Simulation summary

Calculations on BaCu4As2 (R-3m) with r2SCAN meta-GGA yield a unit-cell volume (hexagonal axes) of 375.5 Å³ and a number of atoms in the cell of 21.
With DFT (PBEsol), we obtain for CoNi4Pd3 (Cmmm, orthorhombic) a unit cell volume of 193.5 Å³ and a number of atoms in the cell of 16.
With r2SCAN meta-GGA, we obtain for TiRu2RhAl2 (P4mm, tetragonal) a unit cell volume of 82.19 Å³, a number of atoms in the cell of 6 and a volume per atom of 13.70 Å³.
Calculations on CuRu4 (C2/m) with r2SCAN meta-GGA yield a volume of the conventional unit cell of 133.3 Å³ and a number of atoms in the cell of 10.
Calculations on FePtNi2 (Pmmm, orthorhombic) with EAM (force field) yield a cell volume V of 46.14 Å³ and a number of formula units Z of 1.
Calculations on Ti2NbAl2 (P21/m) with r2SCAN meta-GGA yield a cell volume V of 1325 Å³ and a number of formula units Z of 16.
With r2SCAN meta-GGA, we obtain for Ga3B3As4P2 (P3m1, trigonal) a unit cell volume of 207.9 Å³ and a number of atoms in the cell of 12.
Calculations on In2O3 (Pnma) with r2SCAN+rVV10 yield a cell volume of 232.6 Å³, a number of formula units Z of 4 and a volume per atom of 11.63 Å³.
Calculations on MnFe2ZnN (P4/mmm, tetragonal) with HSEsol yield a cell volume of 57.20 Å³ and a number of formula units Z of 1.
With r2SCAN meta-GGA, we obtain for La2AgIn (P4/mmm, tetragonal) a cell volume (4 atoms) of 117.4 Å³.
Calculations on C10H15N3O8 (P1, triclinic) with HSE06+D3 yield a conventional cell volume (36 atoms) of 306.9 Å³.
Calculations on ZnCrP2O7 (P2_1/c, monoclinic) with r2SCAN+U yield a volume of the conventional unit cell (44 atoms) of 506.9 Å³.
With r2SCAN meta-GGA, we obtain for LuZn2Ga (Cmcm, orthorhombic) a conventional cell volume (16 atoms) of 278.6 Å³ and a volume per atom of 17.41 Å³.
With MACE-MPA-0+D3(BJ) (machine-learned potential), we obtain for In4PAsSb2 (P3m1, trigonal) a cell volume of 246.8 Å³ and a number of formula units Z of 1.
Calculations on TiZrO4 (Pc, monoclinic) with DFT (PBEsol) yield a unit cell volume of 130.2 Å³ and a number of formula units Z of 2.
Calculations on Nb2SeI6 (P-1, triclinic) with r2SCAN+rVV10 yield a unit-cell volume of 641.0 Å³ and a number of formula units Z of 2.
Calculations on CSi7 (Amm2, orthorhombic) with DFT-LDA yield a volume of the conventional unit cell (Z = 2) of 269.7 Å³.
With DFT (PBEsol), we obtain for NbWPt2 (Pmmm, orthorhombic) a unit-cell volume of 61.79 Å³ and a number of atoms in the cell of 4.
With r2SCAN meta-GGA, we obtain for BeIn2Se4 (I-42m) a volume of the conventional unit cell (14 atoms) of 365.8 Å³.
With MACE-MPA-0 (machine-learned potential), we obtain for FePt2Mn6 (C2/m, monoclinic) (remark: not the ground state) a unit cell volume (Z = 2) of 229.7 Å³ and a volume per atom of 12.76 Å³.
Calculations on VMnAl (I4mm) with DFT (PBEsol) yield a unit-cell volume (6 atoms) of 74.72 Å³ and a volume per atom of 12.45 Å³.
With r2SCAN+rVV10, we obtain for Cu3AsP (I4mm, tetragonal) a volume of the unit cell of 149.3 Å³ and a number of formula units Z of 2.
Calculations on In4Ga3BN8 (Pm, monoclinic) with MACE-MPA-0 (machine-learned potential) yield a unit cell volume of 206.2 Å³, a number of atoms in the cell of 16 and a volume per atom of 12.89 Å³.
Calculations on CuRuS3 (R-3c, rhombohedral) with r2SCAN+rVV10 yield a unit cell volume (hexagonal axes) of 954.6 Å³ and a number of atoms in the cell of 60.
With r2SCAN meta-GGA, we obtain for Lu5Sn3 (P6_3/mcm, hexagonal) a volume of the unit cell (16 atoms) of 421.4 Å³.
With r2SCAN meta-GGA, we obtain for Mn2IrN (P-6m2, hexagonal) a unit cell volume of 40.17 Å³ and a number of atoms in the cell of 4.
With r2SCAN meta-GGA, we obtain for KSr15Ir8Ta8O48 (P1) a conventional cell volume of 1009 Å³ and a number of atoms in the cell of 80.
With HSE06 hybrid DFT, we obtain for Ca12NiCu11As12 (P-62m) a unit cell volume of 720.7 Å³ and a number of atoms in the cell of 36.
Calculations on cadmium thioaluminate (P-42m, tetragonal) with r2SCAN meta-GGA yield a conventional cell volume of 158.0 Å³, a number of atoms in the cell of 7 and a volume per atom of 22.57 Å³.
Calculations on GdScO2 (R-3m, rhombohedral) with r2SCAN meta-GGA yield a unit-cell volume (hexagonal axes) of 208.7 Å³ and a number of atoms in the cell of 12.
Calculations on gadolinium manganite (Pnma, orthorhombic) with r2SCAN+U yield a conventional cell volume (Z = 4) of 233.4 Å³ and a volume per atom of 11.67 Å³.
With r2SCAN+rVV10, we obtain for MgBeSe2 (R3m, rhombohedral) a unit cell volume (hexagonal axes, 12 atoms) of 256.8 Å³.